DFT results

DFT-PBEsol gives Li₂TaNbO₆ (space group R3) a conventional cell volume (hexagonal axes, 30 atoms) of 331.7 Å³.
r2SCAN+D4 predicts that C4H6O2S2 (space group P-1) has a conventional cell volume of 296.4 Å³ and a number of formula units Z of 2.
DFT-PBEsol predicts that In₂AlP₂Sb (space group Imm2) has a volume of the conventional unit cell of 317.4 Å³ and a number of formula units Z of 2.
r2SCAN+rVV10 gives spinel ZnGa₂O₄ (space group Fd-3m) a volume of the conventional unit cell of 576.2 Å³ and a number of atoms in the cell of 56.
HISS+SOC gives TaWV2C4 (space group P2/m) a cell volume (8 atoms) of 76.45 Å³.
MACE-MPA-0 (machine-learned potential) predicts that CSiO4 (space group I-4) has a unit cell volume (Z = 2) of 129.6 Å³ and a volume per atom of 10.80 Å³.
DFT-r2SCAN predicts that LaYMn₂Si₄ (space group Pm) has a volume of the conventional unit cell (Z = 1) of 147.8 Å³.
r2SCAN+U gives MoO(PO₄) (space group Cc) a cell volume V of 346.9 Å³, a number of formula units Z of 4 and a volume per atom of 12.39 Å³.
DFT (LDA) predicts that Ca₃As₂P (space group P-62m) has a conventional cell volume (12 atoms) of 287.5 Å³.
r2SCAN+D4 gives CuInSiS₄ (space group I-4) a conventional cell volume of 299.9 Å³ and a number of formula units Z of 2.
DFT-r2SCAN predicts that Zn₃GaN₃ (space group P2₁/c) has a volume of the conventional unit cell of 325.6 Å³ and a number of formula units Z of 4.
r2SCAN+rVV10 predicts that ZnAl₂GeN₄ (space group Pc) has a unit cell volume of 173.0 Å³ and a number of atoms in the cell of 16.